DFT results

BiAg5O4 (space group P21/c) was studied in DD-r²SCANH with spin-orbit coupling, where its lowest direct band-to-band transition energy minus band gap in DD-r2SCANH equals 0.02 eV. Within rMS-RPBEl, a neutral vacancy on the calcium sublattice in Pd2LaCaAs2 (space group P-3m1) (24 atoms per supercell) is found to have an electronic density of states near the Fermi level (within about 0.4 eV) of 0.495 states/eV per atom.